With HSE06+D3, we obtain for orthorhombic CO (Pnma) a volume of the unit cell (Z = 4) of 180.5 Å³.
Calculations on monoclinic KGeF2Cl (P2_1/m) with r2SCAN meta-GGA yield a volume of the unit cell (10 atoms) of 222.5 Å³.
Calculations on rhombohedral YSc2N (R-3m) with r2SCAN meta-GGA yield a volume of the unit cell (hexagonal axes, Z = 3) of 238.2 Å³.
With HSE06 hybrid DFT, we obtain for tetragonal LaTa2Ru3 (P4/mmm) a volume of the unit cell of 106.9 Å³, a number of formula units Z of 1 and a volume per atom of 17.81 Å³.
With DFT (PBEsol), we obtain for monoclinic Co2Cu (P2/m) a volume of the unit cell (6 atoms) of 64.23 Å³.
Calculations on beta-TaNO (P2_1/c) with DFT (PBE) yield a volume of the unit cell of 130.7 Å³ and a number of formula units Z of 4.
With PET-OMat-S+D3(BJ) (machine-learned potential), we obtain for HfSnS4 (Cm) a volume of the unit cell of 266.9 Å³ and a number of atoms in the cell of 12.
With CHGNet 0.3.0 (machine-learned potential), we obtain for C15 LuCo2 a volume of the unit cell of 348.3 Å³ and a number of formula units Z of 8.
Calculations on NaZn2InSe4 (R-3m) with r2SCAN meta-GGA yield a volume of the unit cell (hexagonal axes) of 565.4 Å³, a number of formula units Z of 3 and a volume per atom of 23.56 Å³.
With HSE06 hybrid DFT, we obtain for LiCuSc2Te4 (I-42m) a volume of the unit cell of 514.2 Å³ and a number of formula units Z of 2.
With PET-MAD-S 1.6 (machine-learned potential), we obtain for hexagonal ScP2 (P6/mmm) a volume of the unit cell of 49.03 Å³ and a number of atoms in the cell of 3.
Calculations on rhombohedral CdRhBr6 (R-3) with SevenNet-0 (machine-learned potential) yield a volume of the unit cell (hexagonal axes, Z = 3) of 706.6 Å³.